formula, space group, method, remark, result
Pb6SSe2Te3, "C2/m, no. 12", PET-OMAD-S (machine-learned potential), -, cell volume (Z = 2) 728.9 Å³
NiPtRu2, "P3m1, no. 156", PBEsol, -, unit cell volume 52.68 Å³; number of atoms in the cell 4
Cr2Al3Co3O12, "R-3, no. 148", r2SCAN+U, -, "unit cell volume (hexagonal axes, 120 atoms) 1062 Å³; volume per atom 8.850 Å³"
Ag8TlSe, Cmcm, r2SCAN+rVV10, -, volume of the unit cell 768.4 Å³; number of formula units Z 4
Co2MnSc3C3, "Cccm, no. 66", r2SCAN, -, unit cell volume (36 atoms) 481.7 Å³; volume per atom 13.38 Å³
MnTiB3, "Cmcm, no. 63", r2SCAN, -, cell volume V 170.2 Å³; number of formula units Z 4
PbNiY2P, "P63/mmc, no. 194", r2SCAN, -, cell volume V 221.4 Å³; number of atoms in the cell 10
Cu3RuCa2O6, "C2/m, no. 12", r2SCAN, -, unit-cell volume (24 atoms) 334.6 Å³; volume per atom 13.94 Å³
LaNiGa3, I-4m2, r2SCAN, -, volume of the conventional unit cell (10 atoms) 186.0 Å³
NbGe6, "P21/c, no. 14", r2SCAN, -, volume of the unit cell (Z = 8) 1151 Å³
Ga2InSb3, "C222, no. 21", r2SCAN, -, unit-cell volume 740.9 Å³; number of formula units Z 4; volume per atom 30.87 Å³
UCs2I5Br, "I4mm, no. 107", PBEsol, -, unit cell volume (18 atoms) 790.5 Å³
PbTaSeS, "C2/m, no. 12", r2SCAN, -, unit cell volume 742.3 Å³; number of atoms in the cell 32; volume per atom 23.20 Å³
Sn3Cd3Ni2Pt2, "Pm, no. 6", MACE-MPA-0 (machine-learned potential), -, unit cell volume 195.5 Å³; number of atoms in the cell 10
Sn3Ge3N8, R-3m, PBEsol, -, "volume of the unit cell (hexagonal axes, 42 atoms) 486.7 Å³"
TaZrF6, "I4/mmm, no. 139", r2SCAN+rVV10, -, cell volume V (Z = 2) 283.6 Å³
MnCaF6, "R-3, no. 148", PBEsol, doubtful: two programs disagree under PBEsol, "volume of the unit cell (hexagonal axes, 24 atoms) 353.1 Å³"
ZnFe6Si, "P-6m2, no. 187", PBEsol, -, unit cell volume (Z = 1) 88.92 Å³
ScBiCu2Se4, "Fmm2, no. 42", HSE06, -, volume of the conventional unit cell 843.0 Å³; number of formula units Z 4
KCsSbF6, "P3m1, no. 156", SevenNet-0 (machine-learned potential), -, unit cell volume 172.6 Å³; number of atoms in the cell 9
AlBF4, "I-42m, no. 121", HSE06, doubtful: two programs disagree under PBEsol, volume of the unit cell 197.3 Å³; number of formula units Z 2
La3Si2, "P4/mbm, no. 127", r2SCANh, -, volume of the conventional unit cell 284.2 Å³; number of formula units Z 2
Sr2Mg2Zn3CuSi4, Cm, PET-OMat-S (machine-learned potential), -, conventional cell volume 476.6 Å³; number of formula units Z 2; volume per atom 19.86 Å³
Cd2STe, R3m, PBEsol, -, unit cell volume (hexagonal axes) 704.3 Å³; number of atoms in the cell 24; volume per atom 29.35 Å³
melilite-type Be2Y2SiO7, -, r2SCAN, -, unit cell volume (24 atoms) 252.2 Å³
Mn3Na2O7, "P-1, no. 2", r2SCAN+U, -, volume of the unit cell 274.6 Å³; number of atoms in the cell 24
Hf2Pt2GaBi, I-42d, HSE06, -, volume of the conventional unit cell (Z = 4) 503.4 Å³
BaSrZr2O6, Pmm2, SevenNet-0 (machine-learned potential), -, cell volume 151.4 Å³; number of atoms in the cell 10; volume per atom 15.14 Å³
vanadium ditelluride, "R3m, no. 160", rVV10, -, conventional cell volume (hexagonal axes) 238.5 Å³; number of formula units Z 3
Ni2Fe5, "C2/m, no. 12", PET-OMat-S (machine-learned potential), -, unit cell volume 160.7 Å³; number of atoms in the cell 14
CaMgNi, P-62m, r2SCAN, -, unit cell volume 188.1 Å³; number of atoms in the cell 9
LaSbTe, "P4/nmm, no. 129", PBEsol, -, unit cell volume (Z = 2) 180.1 Å³